DFT results

| compound | symmetry | method | result |
|---|---|---|---|
| K₃La₃S₃TeSe₂ | Cm, #8 | DFT (LDA) | direction-averaged hole mass mh (harmonic mean) 0.626 mₑ |
| rock-salt LiBr | Fm-3m, #225 | an optimally tuned hybrid (PBE-based, with a spin-orbit correction) | calculated difference between the minimum direct gap and the fundamental gap with the optimally tuned hybrid functional 0.00 eV |